crystal, space group, theory, remark, result
rhombohedral AgBiSbI, R3m, DFT (LDA), -, volume of the unit cell (hexagonal axes) 352.8 Å³; number of atoms in the cell 12
half-Heusler VFeSb, -, DFT (r2SCAN), -, cell volume 191.4 Å³; number of atoms in the cell 12
HfPd2, I4/mmm, DFT-PBE, -, conventional cell volume 103.4 Å³; number of formula units Z 2
orthorhombic Mg2Sc2Ni, Fmmm, hybrid DFT (HSE06), -, volume of the unit cell 405.9 Å³; number of formula units Z 4; volume per atom 20.29 Å³
YRe2SiC, Cmcm, SevenNet-0 (machine-learned potential), -, unit cell volume (Z = 4) 315.1 Å³
orthorhombic LaSn, Cmcm, DFT (r2SCAN), -, cell volume (Z = 4) 258.3 Å³
BaAu2GeTe4, I222, DFT-PBEsol, doubtful: it relaxed to a cell whose proportions differ from the given one's by over 8%, volume of the conventional unit cell (16 atoms) 502.7 Å³
orthorhombic Cs2HgBr, Cmcm, DFT (r2SCAN), -, unit cell volume 818.0 Å³; number of atoms in the cell 16; volume per atom 51.13 Å³
RuZn2Al6, P-62m, PET-OMat-S (machine-learned potential), -, conventional cell volume 140.6 Å³; number of formula units Z 1
tetragonal Ga2PN, P-4m2, DFT (LDA), -, unit cell volume 60.51 Å³; number of formula units Z 1
monoclinic In2Ga3AlAs6, Cm, DFT-PBEsol, -, volume of the unit cell 587.9 Å³; number of atoms in the cell 24
tetragonal Y2Hf2Cu2O, I4/mmm, DFT (r2SCAN), -, unit cell volume 265.2 Å³; number of atoms in the cell 14
anti-Ruddlesden–Popper Ca4Bi2O, -, DFT (LDA), -, volume of the unit cell 347.4 Å³; number of formula units Z 2
Ag4PdCuSn2, Pm, DFT-PBEsol, -, conventional cell volume (8 atoms) 135.8 Å³
tetragonal PbHfO3, P4mm, DFT-PBEsol, -, unit-cell volume (5 atoms) 70.05 Å³; volume per atom 14.01 Å³
trigonal ZnHfN2, P3m1, PET-OMat-S+D3(BJ) (machine-learned potential), -, cell volume 47.97 Å³; number of atoms in the cell 4